DFT-r2SCAN gives Na3AsS4 (sodium thioarsenate) [I-43m] a unit cell volume (Z = 2) of 350.1 Å³ and a volume per atom of 21.88 Å³.
MS0 predicts that BaCaSn [P4/nmm] has a unit cell volume (6 atoms) of 235.0 Å³.
DFT-r2SCAN predicts that Hf3VN4 [Pm-3m] (remark: not the ground state) has a cell volume V (Z = 1) of 89.58 Å³.
rev-vdW-DF2 predicts that SbB3N4 [P-6m2] has a unit cell volume of 90.55 Å³, a number of atoms in the cell of 8 and a volume per atom of 11.32 Å³.